Calculations on CaRh6SbAs3 (space group P-6m2, hexagonal) with r²SCAN yield a mean net atomic charge of Ca from Bader analysis of 1.41 e, a mean net atomic charge of Rh from Bader analysis of -0.29 e, a mean net atomic charge of Sb from Bader analysis of 0.65 e and a mean net atomic charge of As from Bader analysis of -0.12 e.

Calculations on Tl3Ce3ScS8 (space group R-3m, rhombohedral) with r2SCAN+rVV10 yield a mean net atomic charge of Tl from Bader analysis of 0.63 e, a mean net atomic charge of Ce from Bader analysis of 1.92 e, a mean net atomic charge of Sc from Bader analysis of 1.89 e and a mean net atomic charge of S from Bader analysis of -1.19 e.